DFT results

We ran r2SCAN+rVV10 on Zr$_{0.8}$Mg$_{0.12}$Sr$_{0.08}$O$_{1.643}$N$_{0.105}$ glass (remark: a learned potential made the glass) and found that its vibrational specific heat (harmonic, T = 500 K) is 0.555 J g⁻¹ K⁻¹ and its vibrational specific heat (harmonic, T = 600 K) is 0.573 J g⁻¹ K⁻¹.
We ran r²SCAN on ZrTiZn4 (Pmmm) and found that its largest local spin moment inside an integration sphere is 0.64 μB.
We ran r²SCAN on tetragonal LaTiN$_{2}$ (P4/mmm) and found that its mean atomic volume is 14.5 Å^3/atom.
We ran M06-SX on tetragonal MgIn$_{2}$SiN$_{4}$ (I$\bar{4}$2m) and found that its computed direct band gap is 2.982 eV.
When rhombohedral PdHf$_{3}$S$_{6}$ (R$\bar{3}$) is calculated with HSE06, the computed VBM–CBM gap is 0.10 eV.
When orthorhombic MnCo$_{4}$Al$_{3}$ (Pmmm) is calculated with r²SCAN, the mean atomic volume is 11.5 Å^3/atom.
We ran r2SCAN+U on HfTi2O5 (Cc) and found that its theoretical density is 6.46 g/cm³ and its decomposition energy (negative if stable) is 43 meV atom⁻¹.
We ran HSE06 on Sr27O26Te (Fm-3m) and found that its computed band gap including spin-orbit coupling is 3.78 eV.
We ran r²SCAN on orthorhombic ZrMnNi (Imma) and found that its ρ × λ (worst axis) is 16.1 ×10⁻¹⁶ Ω m² and its transport spin polarization is 36 %.
We ran r2SCAN+rVV10 on cubic SiC$_{2}$N$_{4}$(110) on top of cubic KBr(110), fit 2 and found that its minimum atom–atom distance between film and substrate is 2.28 Å.
When AgGaP2Se6 (Pbca) is calculated with r2SCAN+rVV10, the b-axis electron effective mass is 0.90 m0, the electron mass parallel to the c-axis is 1.6 m0 and the conduction-band effective mass along a is 2.3 m0.
We ran r2SCAN+rVV10 on a small electron polaron in tetragonal BaAgTeF (P4/nmm) (remark: no self-trapped carrier was found) and found that its polaron self-trapping energy is 0.00 eV.